First-principles data

CaCl2-type calcium bromide (space group No. 58), free holes / r²SCAN + SOC / maximum S²σ/τ at 300 K for abs(S) ≥ 100 μV/K 3.8 ×10¹⁰ W/(m K² s)
AsSeBr (space group R3m) / r²SCAN+D3(BJ) / theoretical VBM–CBM gap 1.25 eV